Calculated properties

hexagonal IrCuAl₂ [#187], on the lattice of AgCuAl2 by DFT-LDA => lowest zone-center optical phonon frequency (negative if imaginary) 66.28 1/cm
tetragonal Ti₂NbCN₂ [#107] by PET-OMat-S (machine-learned potential) => lowest zone-center optical phonon frequency (negative if imaginary) 172.6 1/cm
SrMg2Sb2 [P-3m1] by DFT (PBEsol) => lowest zone-center optical phonon frequency (negative if imaginary) 74.51 1/cm, direction-averaged lattice contribution to the thermal conductivity at room temperature 6.378 W m⁻¹ K⁻¹, lattice thermal conductivity perpendicular to the c axis at room temperature 6.492 W m⁻¹ K⁻¹, phonon thermal conductivity along the c-axis at room temperature 6.149 W m⁻¹ K⁻¹, directionally averaged lattice thermal conductivity at room temperature without isotope scattering 6.478 W m⁻¹ K⁻¹
orthorhombic RuIrO₄ [#65] by DFT (PBEsol) => lowest zone-center optical phonon frequency (negative if imaginary) 187.4 1/cm
tetragonal RhCuAl₄ [#123] by MACE-MPA-0 (machine-learned potential) => lowest zone-center optical phonon frequency (negative if imaginary) 97.25 1/cm
anatase (TiO₂) by DFT (PBEsol) => lowest zone-center optical phonon frequency (negative if imaginary) 140.5 1/cm
trigonal ordered CuIn₀.₅Al₀.₅O₂ [#164], +2% biaxial strain in the (10-10) plane, other dimensions held by PET-OMAD-S+D3(BJ) (machine-learned potential) => lowest zone-center optical phonon frequency (negative if imaginary) 52.26 1/cm
cubic Mg₂Si by PBEsol+D3(BJ) => lowest zone-center optical phonon frequency (negative if imaginary) 289.7 1/cm
La4Se3S [Pm-3m] by DFT (PBE) => lowest zone-center optical phonon frequency (negative if imaginary) 66.92 1/cm
tetragonal NbWRhAl [#99] by PET-OMat-S (machine-learned potential) => lowest zone-center optical phonon frequency (negative if imaginary) 89.23 1/cm
YScAlN3 [P3m1] by DFT (PBEsol) => lowest zone-center optical phonon frequency (negative if imaginary) 146.5 1/cm
ZnSe, +1% biaxial strain in the (111) plane by DFT (PBEsol) => lowest zone-center optical phonon frequency (negative if imaginary) 205.6 1/cm, direction-averaged lattice contribution to the thermal conductivity at room temperature 18.85 W m⁻¹ K⁻¹, lattice thermal conductivity perpendicular to the c axis at room temperature 18.64 W m⁻¹ K⁻¹, phonon thermal conductivity along the c-axis at room temperature 19.27 W m⁻¹ K⁻¹, directionally averaged lattice thermal conductivity at room temperature without isotope scattering 19.84 W m⁻¹ K⁻¹ [experimental value: unstrained ZnSe (F-43m): thermal conductivity = 18 W/(m K) (polycrystal, CVD), thermal conductivity = 0.19 W/(cm K), or 19 W/(m K) (300 K, lattice part); unstrained ZnSe (sphalerite, F-43m): thermal conductivity = 19 W/(m K)]
Ge2STe [Pm], +4.5% shear strain between [001] and [010] by CHGNet 0.3.0 (machine-learned potential) => lowest zone-center optical phonon frequency (negative if imaginary) 36.17 1/cm
rhombohedral AlBNAs [#160], +2.4% biaxial strain in the (10-10) plane by DFT (PBEsol) => lowest zone-center optical phonon frequency (negative if imaginary) 154.3 1/cm
orthorhombic ordered Mg₀.₂₅Zn₀.₇₅O [#38], -2.4% uniaxial strain along [010] by DFT (PBEsol) => lowest zone-center optical phonon frequency (negative if imaginary) 79.19 1/cm
Ca3BN3 [P4/mmm], -3.6% biaxial strain in the (001) plane, other dimensions held by SevenNet-l3i5 (machine-learned potential) => lowest zone-center optical phonon frequency (negative if imaginary) 98.36 1/cm